Crystal & Space group & Functional & Remark & Result \\
\hline
tetragonal Mg-Sc-Ga compound MgScGa$_6$ & P4/mmm & N12 & - & calculated E$_{gap}$ 0.00 eV \\
V3Mn4Si & R-3m & DFT-r2SCAN & metallic, and in good metals electrons carry most of the heat & bulk modulus divided by modulus of rigidity 1.28; longitudinal speed of sound 6.10 km s⁻¹; transverse elastic wave velocity v$_t$ 3.77 km s⁻¹; average elastic wave velocity v$_m$ 4.16 km s⁻¹; θ$_D$ 525 K; minimum phonon thermal conductivity 1.4 W/m-K \\